First-principles data

| Formula | Space group | System | Theory | Result |
|---|---|---|---|---|
| PH2F3 | Cmcm, #63 | - | HSE06+BSE | Eb (lowest direct exciton) 3.319 eV; photon energy of the first optically allowed exciton resonance 5.232 eV; 589 nm refractive index with excitonic contributions included 1.485 |
| strontium hafnium fluoride (SrHfF6) | R-3m, #166 | - | HSE06+BSE | Eb (lowest direct exciton) 2.358 eV; photon energy of the first optically allowed exciton resonance 7.146 eV; 589 nm refractive index with excitonic contributions included 1.597 |
| CH4N2O | P2_1/c, #14 | - | HSE06+BSE | Eb (lowest direct exciton) 2.003 eV; photon energy of the first optically allowed exciton resonance 4.781 eV; 589 nm refractive index with excitonic contributions included 1.635 |
| lithium cadmium nitride (Li4CdN2) | C2/m, #12 | biaxially strained by +2.4% in the (0001) plane | HSE06+BSE | Eb (lowest direct exciton) 0.302 eV |